First-principles data

r2SCAN meta-GGA gives Sc4ZrP5 (No. 71) an electronic DOS at the Fermi energy of 0.19 per eV per atom.

r2SCAN meta-GGA predicts that Ta4VMo (No. 123) has an electronic DOS at the Fermi energy of 1.02 per eV per atom.

r2SCAN+rVV10 predicts that SrCuBi2 (I4/mmm) has an electronic DOS at the Fermi energy of 0.46 per eV per atom.

r2SCAN+rVV10 predicts that BaAgTeSe3 (P21/m) has an electronic DOS at the Fermi energy of 0.20 per eV per atom.

r2SCAN meta-GGA predicts that CeNi9Si4 (I4/mcm) has an electronic DOS at the Fermi energy of 0.79 per eV per atom.

r2SCAN meta-GGA gives Sc2FeAl8 (No. 123) an electronic DOS at the Fermi energy of 0.30 per eV per atom.

r2SCAN meta-GGA predicts that Ti5Mn24 (No. 217) has an electronic DOS at the Fermi energy of 0.68 per eV per atom.

r2SCAN meta-GGA gives RhCuSn4 (No. 140) an electronic DOS at the Fermi energy of 0.26 per eV per atom.

r2SCAN meta-GGA gives V6PtGa5 (No. 71) an electronic DOS at the Fermi energy of 0.35 per eV per atom.

r2SCAN+rVV10 predicts that La4PTe3 (Cmmm) has an electronic DOS at the Fermi energy of 0.48 per eV per atom.

r2SCAN meta-GGA gives WPd12Sn3 (No. 123) an electronic DOS at the Fermi energy of 0.33 per eV per atom.

r2SCAN meta-GGA gives Ti5Al2Sb (No. 140) an electronic DOS at the Fermi energy of 0.84 per eV per atom.

r2SCAN meta-GGA gives RuN2 (Pnnm) an electronic DOS at the Fermi energy of 0.34 per eV per atom.

r2SCAN meta-GGA predicts that YScGa6 (No. 123) has an electronic DOS at the Fermi energy of 0.43 per eV per atom.

r2SCAN meta-GGA predicts that Sc4SeS2 (No. 166) has an electronic DOS at the Fermi energy of 0.46 per eV per atom.

r2SCAN+rVV10 gives Ba2Sc2Sb2As (No. 139) an electronic DOS at the Fermi energy of 0.84 per eV per atom.

r2SCAN meta-GGA gives Hf8C2O (No. 12) an electronic DOS at the Fermi energy of 0.37 per eV per atom.

r2SCAN meta-GGA predicts that Ba2CuAu6In (No. 12) has an electronic DOS at the Fermi energy of 0.39 per eV per atom.

r2SCAN meta-GGA predicts that Gd2CI (P63/mmc) has an electronic DOS at the Fermi energy of 0.26 per eV per atom.

r2SCAN meta-GGA gives ScHf2NbN4 (P2/m) an electronic DOS at the Fermi energy of 0.32 per eV per atom.

r2SCAN meta-GGA predicts that SrCu3 (No. 59) has an electronic DOS at the Fermi energy of 0.36 per eV per atom.

r2SCAN meta-GGA predicts that Zr3C2 (No. 164) has an electronic DOS at the Fermi energy of 0.38 per eV per atom.

r2SCAN+rVV10 predicts that Y5Te5S2 (No. 12) has an electronic DOS at the Fermi energy of 0.16 per eV per atom.

r2SCAN meta-GGA predicts that BaAu2Al2 (No. 139) has an electronic DOS at the Fermi energy of 0.53 per eV per atom.

r2SCAN meta-GGA predicts that CaRuAl4Si2 (P4/mmm) has an electronic DOS at the Fermi energy of 0.25 per eV per atom.

r2SCAN meta-GGA predicts that V2Pd4Au3 (No. 12) has an electronic DOS at the Fermi energy of 0.63 per eV per atom.

r2SCAN meta-GGA gives Pt4B (R-3m) an electronic DOS at the Fermi energy of 0.58 per eV per atom.

r2SCAN meta-GGA gives ScMgRuPt (No. 216) an electronic DOS at the Fermi energy of 0.48 per eV per atom.

r2SCAN meta-GGA gives Hf2NiGe (No. 11) an electronic DOS at the Fermi energy of 0.61 per eV per atom.

r2SCAN meta-GGA predicts that MgZr2Rh3 (No. 123) has an electronic DOS at the Fermi energy of 0.52 per eV per atom.

r2SCAN+rVV10 predicts that La6AsTe5 (No. 12) has an electronic DOS at the Fermi energy of 0.55 per eV per atom.

r2SCAN meta-GGA gives Y2Rh3IrGe4 (No. 115) an electronic DOS at the Fermi energy of 0.45 per eV per atom.